Computed values

orthorhombic Mg₂GeS₄ (space group Pnma, #62), Sb-on-Ge substitution (Sb_Ge) by r2SCAN with HSE06 band edges → zero-phonon line for hole capture in charge state 0 2.05 eV, relaxation energy E_rel (hole capture, initial charge 0) 0.70 eV, ⟨ħω⟩ (h⁺ capture, initial q = 0) 32 meV, lower limit on the Huang–Rhys factor for hole capture by a center of charge 0 21.8, classical hole capture barrier from the configuration coordinate diagram (initial charge 0) 0.65 eV, vertical emission energy for radiative hole capture by the 0 state 1.35 eV
thortveitite-type scandium pyrogermanate (space group C2/m, #12), native O interstitial (Oᵢ) by r2SCAN with HSE06 band edges (remark: The perfect crystal gains by a distortion that a defect or a carrier set off in another calculation, so it is probably unstable at 0 K, and these numbers are for the undistorted form) → zero-phonon line for electron capture in charge state 0 3.66 eV, classical electron capture barrier ΔE_b (initial charge 0) 0.00 eV
Rb3Ac2BiS6 (space group C2/m), Ac on Rb's site, site 4g at 0 0.33 0 by r2SCAN+rVV10 with HSE06 band edges (remark: further charges may be stable) → zero-phonon line for hole capture in charge state +1 2.39 eV, relaxation energy E_rel (hole capture, initial charge +1) 0.97 eV, ⟨ħω⟩ (h⁺ capture, initial q = +1) 19 meV, lower limit on the Huang–Rhys factor for hole capture by a center of charge +1 49.9, classical hole capture barrier from the configuration coordinate diagram (initial charge +1) 0.53 eV, vertical emission energy for radiative hole capture by the +1 state 1.43 eV
monoclinic Al₂Se₃ (aluminum selenide) (space group Cc, #9), Ti-on-Al substitution (Ti_Al), Wyckoff position 4a (0, 0.07, 0) by r2SCAN with HSE06 band edges → zero-phonon line for electron capture in charge state +1 2.11 eV, reorganisation energy λ for electron capture by a centre of charge +1 0.27 eV, average phonon energy for electron capture in charge state +1 36 meV, Huang–Rhys factor (lower bound) for electron capture in the +1 charge state 7.5, classical electron capture barrier ΔE_b (initial charge +1) 3.16 eV, emission maximum assuming radiative electron capture by a center of charge +1 1.84 eV